Simulation summary

compound & symmetry & method & result \\
\hline
Ru₃Rh & Pmm2, orthorhombic & BLYP & cell volume V (4 atoms) 58.32 Å³ \\
IrGa & Pnma & PET-MAD-S 1.6 (machine-learned potential) & volume of the conventional unit cell 118.2 Å³; number of formula units Z 4 \\
Pd2Ge & P63/mmc & DFT-PBE & cell volume V 91.94 Å³; number of formula units Z 2 \\
NaY₂Al₇C₇ & P6₃/mmc, hexagonal & DFT (r2SCAN) & conventional cell volume 435.2 Å³; number of formula units Z 2 \\